Calculated properties

Formula & Space group & Method & Number of interstitial electrons per formula unit \\
\hline
Cs6HfS4 & P63mc & r2SCAN+rVV10 & 0.20 \\
BaSrCa2Rh & P4/mmm & r2SCAN & 0.15 \\
CuZnZr$_4$ & P4/mcc & r2SCAN & 0.09 \\
Ba$_6$InIr$_2$ & Immm & r2SCAN & 0.19 \\